{"formula": "ZrNI/InSe vdW heterojunction", "xc": "HSE06 with r2SCAN's spin-orbit shift", "computed band gap E_g of InSe [eV]": 2.39, "computed band gap E_g of ZrNI [eV]": 1.17}
{"formula": "Ca(OH)2 on PdS2", "xc": "HSE06 with r2SCAN's spin-orbit shift", "computed band gap E_g of PdS2 [eV]": 2.21, "computed band gap E_g of Ca(OH)2 [eV]": 5.13}
{"formula": "BiITe on BiOI", "xc": "HSE06 with r2SCAN's spin-orbit shift", "computed band gap E_g of BiOI [eV]": 2.01, "computed band gap E_g of BiITe [eV]": 1.17}
{"formula": "Mo0.5W0.5Se2 on SnS", "xc": "HSE06 with r2SCAN's spin-orbit shift", "computed band gap E_g of SnS [eV]": 2.13, "computed band gap E_g of Mo0.5W0.5Se2 [eV]": 1.76}
{"formula": "CdBr2/BiITe vdW heterojunction", "xc": "HSE06 with r2SCAN's spin-orbit shift", "computed band gap E_g of BiITe [eV]": 1.17, "computed band gap E_g of CdBr2 [eV]": 4.38}
{"formula": "WSeS/BiOBr vdW heterojunction", "xc": "HSE06 with r2SCAN's spin-orbit shift", "computed band gap E_g of BiOBr [eV]": 3.08, "computed band gap E_g of WSeS [eV]": 1.90}
{"formula": "WSe2/WSi2N4 vdW heterojunction", "xc": "HSE06 with r2SCAN's spin-orbit shift", "computed band gap E_g of WSi2N4 [eV]": 2.730, "computed band gap E_g of WSe2 [eV]": 1.720}
{"formula": "MoSe2/MoTe2 vdW heterojunction", "xc": "HSE06 with r2SCAN's spin-orbit shift", "computed band gap E_g of MoTe2 [eV]": 1.37, "computed band gap E_g of MoSe2 [eV]": 1.79}
{"formula": "WSi2N4/PtSeS vdW heterojunction", "xc": "HSE06 with r2SCAN's spin-orbit shift", "computed band gap E_g of PtSeS [eV]": 2.11, "computed band gap E_g of WSi2N4 [eV]": 2.73}
{"formula": "Mo0.75W0.25S2 on PtSe2", "xc": "HSE06 with r2SCAN's spin-orbit shift", "computed band gap E_g of PtSe2 [eV]": 1.741, "computed band gap E_g of Mo0.75W0.25S2 [eV]": 2.064}
{"formula": "InOBr on In2Se3-down", "xc": "HSE06 with r2SCAN's spin-orbit shift", "computed band gap E_g of In2Se3-down [eV]": 1.50, "computed band gap E_g of InOBr [eV]": 3.65}
{"formula": "BiClTe/InSe vdW heterojunction", "xc": "HSE06 with r2SCAN's spin-orbit shift", "computed band gap E_g of InSe [eV]": 2.39, "computed band gap E_g of BiClTe [eV]": 1.54}